Calculated properties

When PtRhTe$_4$(100) surface (No. 10) (2 Te termination above PtRh) is calculated with r2SCAN+rVV10, the specific surface energy is 0.36 J m-2.
We ran r2SCAN+U on SrCaMnO$_4$(211) surface (No. 107) and found that its specific surface energy is 1.35 J m-2.
When Sr$_2$CuGaO$_3$S(100) surface (No. 129) (7.7 Å film) is calculated with MACE-MPA-0+D3(BJ) (machine-learned potential), the specific surface energy is 1.09 J m-2.
When the (102) surface of MgZnSn2As4 (I-4) is calculated with r2SCAN+rVV10, the specific surface energy is 0.81 J m-2.
When LiSr$_3$SbO$_6$(01-12) surface (No. 167) (a half-occupied layer of LiSr termination above O) is calculated with r2SCAN, the specific surface energy is 1.09 J m-2.
When ScCuSi$_2$As$_4$(101) surface (No. 82) is calculated with r2SCAN (remark: perhaps lowered by a distortion), the specific surface energy is 0.78 J m-2.
When YCo$_3$O$_6$(131) surface (No. 12) (3 O termination above YCo$_3$) is calculated with r2SCAN+U, the specific surface energy is 1.49 J m-2.
When CaRh$_5$P$_3$(011) surface (No. 63) is calculated with r2SCAN (remark: perhaps lowered by a distortion), the specific surface energy is 1.36 J m-2.
We ran PBEsol on Ti$_2$Cr$_2$AlC$_3$ MAX phase(10-12) surface and found that its specific surface energy is 2.34 J m-2.
When the (201) surface of NiPSe (P213) (no spin) is calculated with r2SCAN, the specific surface energy is 0.69 J m-2.
We ran r2SCAN on UAsP(001) surface (No. 129) (P termination above U) and found that its specific surface energy is 0.85 J m-2.
We ran r2SCAN on Pd$_5$InAs(112) surface (No. 123) and found that its specific surface energy is 1.27 J m-2.
When YNi$_4$GaAl$_2$(11-20) surface (No. 166) (4.0 Å film) is calculated with HSE06 (remark: doubtful: it includes the strain energy of another functional's geometry), the specific surface energy is 1.68 J m-2.
We ran r2SCAN on LaScNiS$_3$(010) surface (No. 11) (7.5 Å film) and found that its specific surface energy is 0.95 J m-2.
When Hf$_2$OsIr(111) surface (No. 225) is calculated with r2SCAN+rVV10, the specific surface energy is 2.52 J m-2.
We ran MACE-MPA-0 (machine-learned potential) on the (11-20) surface of KHS (R3m) (9.8 Å film) and found that its specific surface energy is 0.23 J m-2.
We ran r2SCAN on Zn$_{15}$Hf$_{16}$RuO$_{48}$(011) surface (No. 1) (remark: perhaps lowered by a distortion) and found that its specific surface energy is 1.64 J m-2.
We ran r2SCAN+rVV10 on Heusler Ni$_2$TaGa(211) surface (no spin) and found that its specific surface energy is 2.59 J m-2.
We ran r2SCAN on Mg$_4$Rh$_7$P$_6$(111) surface (No. 229) and found that its specific surface energy is 1.28 J m-2.
We ran r2SCAN on W$_2$O$_5$(010) surface (No. 65) (remark: perhaps lowered by a distortion) and found that its specific surface energy is 0.99 J m-2.
We ran r2SCAN on Nb$_9$B$_2$N$_8$(10-12) surface (No. 187) and found that its specific surface energy is 2.69 J m-2.
When ZnAl$_4$As$_4$Se(11-20) surface (No. 160) (4.0 Å film) is calculated with vdW-DF3-opt2 (remark: doubtful: it includes the strain energy of another functional's geometry), the specific surface energy is 0.68 J m-2.
When BaLaSi$_2$(100) surface (No. 63) (11.4 Å film) is calculated with r2SCAN+rVV10 (remark: doubtful: it includes the strain energy of another functional's geometry), the specific surface energy is 1.10 J m-2.
We ran r2SCAN on Li$_2$PtO$_2$(001) surface (No. 71) and found that its specific surface energy is 0.78 J m-2.
We ran r2SCAN+rVV10 on the (11-23) surface of Rb3K3Zn4Sn3Se13 (R3m) (remark: may be polar) and found that its specific surface energy is 0.32 J m-2.
When Ni$_5$GeAs$_2$(001) surface (No. 71) (11.2 Å film) is calculated with PET-OMat-S (machine-learned potential), the specific surface energy is 1.05 J m-2.
We ran r2SCAN on Ti$_2$Cu$_3$(112) surface (No. 129) and found that its specific surface energy is 2.04 J m-2.
We ran r2SCAN on modified-fluorite RuO$_2$(110) surface (O termination above Ru$_2$O$_2$) and found that its specific surface energy is 1.86 J m-2.
We ran r2SCAN+rVV10 on As$_4$Se$_3$(210) surface (No. 62) and found that its specific surface energy is 0.18 J m-2.
We ran r2SCAN on AgCu$_2$AsS$_4$(110) surface (No. 31) and found that its specific surface energy is 0.23 J m-2.
We ran r2SCAN on ScZrZn$_2$(110) surface (No. 123) (6.9 Å film) and found that its specific surface energy is 1.58 J m-2.
We ran r2SCAN on the (211) surface of Ti2VPt5 (Ibam) and found that its specific surface energy is 2.16 J m-2.